DFT results

Q: What does DFT-r2SCAN give for Zr3TiN4 (space group R-3m)?
A: The density of states at the Fermi level is 0.34 per eV per atom.

Task: estimate the DFT-r2SCAN result for Ga4Mn2Y (space group I4/mmm, No. 139).
Answer: density of states at the Fermi level 0.38 per eV per atom

Q: What does DFT-r2SCAN give for TiRhPdIn (space group F-43m)?
A: The density of states at the Fermi level is 0.82 per eV per atom.

Q: What does DFT-r2SCAN give for Ti$_3$Ta$_3$Pt$_2$ (space group #155)?
A: The density of states at the Fermi level is 0.50 per eV per atom.

Task: estimate the DFT-r2SCAN result for CaPtCu (space group #74).
Answer: density of states at the Fermi level 0.26 per eV per atom

Task: estimate the DFT-r2SCAN result for LaNiZn$_2$ (space group #63).
Answer: density of states at the Fermi level 0.42 per eV per atom

Task: estimate the DFT-r2SCAN result for Ba$_6$Sr$_3$Pt (space group #63).
Answer: density of states at the Fermi level 0.81 per eV per atom

Q: What does DFT-r2SCAN give for Co$_2$ZnAl (space group #123)?
A: The density of states at the Fermi level is 0.44 per eV per atom.

Task: estimate the DFT-r2SCAN result for CrZn$_3$ (space group #139).
Answer: density of states at the Fermi level 0.32 per eV per atom

Task: estimate the DFT-r2SCAN result for Mg$_5$TiZn$_6$ (space group #65).
Answer: density of states at the Fermi level 0.37 per eV per atom

Task: estimate the DFT-r2SCAN result for Ba$_6$IrPtAg$_2$ (space group #146).
Answer: density of states at the Fermi level 0.76 per eV per atom

Q: What does DFT-r2SCAN give for Li2SbSe3 (space group C2/m)?
A: The density of states at the Fermi level is 0.28 per eV per atom.

Q: What does DFT-r2SCAN give for WC-type RuB?
A: The density of states at the Fermi level is 0.25 per eV per atom.

Q: What does DFT-r2SCAN give for Ti$_2$Pd$_3$Ag (space group #123)?
A: The density of states at the Fermi level is 0.87 per eV per atom.

Q: What does r²SCAN+rVV10 give for UAsTe (space group #129)?
A: The density of states at the Fermi level is 0.77 per eV per atom.

Q: What does r²SCAN+rVV10 give for Y$_4$Bi$_2$PSe (space group #10)?
A: The density of states at the Fermi level is 0.27 per eV per atom.

Q: What does DFT-r2SCAN give for Mg$_4$In$_2$Ga$_5$ (space group #10)?
A: The density of states at the Fermi level is 0.36 per eV per atom.

Task: estimate the r²SCAN+rVV10 result for Ba$_8$PdBi$_5$ (space group #82).
Answer: density of states at the Fermi level 0.77 per eV per atom

Q: What does DFT-r2SCAN give for gamma-brass Au$_5$Zn$_8$?
A: The density of states at the Fermi level is 0.12 per eV per atom.

Task: estimate the DFT-r2SCAN result for BaCa$_2$Pt$_2$ (space group #139).
Answer: density of states at the Fermi level 0.54 per eV per atom

Q: What does DFT-r2SCAN give for Sr$_3$Pd$_4$Sn$_4$ (space group #12)?
A: The density of states at the Fermi level is 0.46 per eV per atom.

Task: estimate the DFT-r2SCAN result for Ca$_4$Pd$_2$Ag (space group #8).
Answer: density of states at the Fermi level 0.38 per eV per atom

Q: What does DFT-r2SCAN give for La5Pt4AuAl15 (space group I4mm)?
A: The density of states at the Fermi level is 0.44 per eV per atom.

Task: estimate the DFT-r2SCAN result for Sc2ZnGa3 (space group P3m1).
Answer: density of states at the Fermi level 0.43 per eV per atom